compound & symmetry & system & theory & remark & energy of defect formation with the Fermi level at the gap centre [eV] \\
\hline
BaSrSn2Se4 & P2/m & Sn vacancy, site 1f at 0 0.5 0.5, in the growth that favours it most & r²SCAN+rVV10 with HSE06 band edges & further charges may be stable; By its imaginary polar vibration the perfect crystal would distort at 0 K, and these numbers are for the undistorted form & 0.02 \\
Hf$_{2}$N$_{2}$O & P1, no. 1 & $\mathrm{Tb_{Hf}}$, site 1a at 0.3 0.04 0.75, in the growth that favours it most & r²SCAN with HSE06 band edges & further charges may be stable & 1.36 \\
SZn & P3m1, no. 156 & $\mathrm{S_{i}}$, in the growth that favours it most & r²SCAN with HSE06 band edges & - & 2.25 \\
O$_{12}$Sc$_{6}$Te & R-3, no. 148 & $\mathrm{N_{O}}$, site 18f at 0.03 0.19 0.88, in the growth that favours it most & r²SCAN with HSE06 band edges & further charges may be stable & 3.58 \\
Ba1 O5 Pt1 Sm2 & P4/mbm, no. 127 & magnesium substitutional on samarium, in the growth that favours it most & r²SCAN with HSE06 band edges & further charges may be stable & 0.42 \\
Ag$_{2}$CdS$_{2}$Se$_{2}$Si & C2, no. 5 & $\mathrm{Eu_{Cd}}$, in the growth that favours it most & r²SCAN with HSE06 band edges & further charges may be stable & 0.81 \\
PtP2S6 & C2 & F on S's site, site 4c at 0.24 -0.0 0.76, in the growth that favours it most & r²SCAN+rVV10 with HSE06 band edges & - & 1.05 \\
Ga8SbAs7 & F-43m & C on As's site, site 24g at 0.0 0.25 0.25, in the growth that favours it most & r²SCAN with HSE06 band edges & - & 1.69 \\
AsBaFMg & P4/nmm, no. 129 & $\mathrm{As_{F}}$, in the growth that favours it most & r²SCAN with HSE06 band edges & further charges may be stable & 2.95 \\
CdCu$_{2}$S$_{2}$Se$_{2}$Sn & Fmm2, no. 42 & $\mathrm{V_{Se}}$, in the growth that favours it most & r²SCAN with HSE06 band edges & further charges may be stable & 0.90 \\
Ba$_{2}$Se$_{2}$Te & I4/mmm, no. 139 & $\mathrm{Cl_{Se}}$, in the growth that favours it most & r²SCAN+rVV10 with HSE06 band edges & - & 0.99 \\
kesterite-type Ag$_{2}$GeSe$_{4}$Zn & - & $\mathrm{Al_{Ge}}$, in the growth that favours it most & r²SCAN with HSE06 band edges & - & 0.27 \\
ordered CuGaTe$_{1.5}$S$_{0.5}$ & C2, no. 5 & $\mathrm{V_{Ga}}$, in the growth that favours it most & r²SCAN+rVV10 with HSE06 band edges & further charges may be stable & 1.03 \\
Ag$_{2}$AlBS$_{4}$ & I-4, no. 82 & $\mathrm{Ni_{Al}}$, in the growth that favours it most & r²SCAN with HSE06 band edges & - & -0.05 \\
As$_{2}$O$_{6}$Sr & P-31m, no. 162 & $\mathrm{F_{O}}$, in the growth that favours it most & r²SCAN with HSE06 band edges & further charges may be stable & 0.45 \\
AuCa$_{2}$Sb & Fm-3m, no. 225 & $\mathrm{V_{Sb}}$, in the growth that favours it most & r²SCAN+rVV10 with HSE06 band edges & - & 1.58 \\